{"compound": "C14H28Al4B2Br14N4", "space_group": "P-1", "method": "r2SCAN+rVV10", "m*_DOS (electrons) [mₑ]": 10, "NC (300 K) [per cm³]": 8e+20, "energy distance from the lowest conduction band to the next [eV]": 1.47, "mh* [mₑ]": 17, "hole DOS mass mdh [mₑ]": 7.3, "effective DOS Nv (T = 300 K) [per cm³]": 4.9e+20}
{"compound": "VMo6", "space_group": "#166", "system": "(10-11) slab, 11.2 Å film", "method": "HSE12s", "average DOS within approximately ±0.2 eV of the Fermi level [states/eV per atom]": 0.496}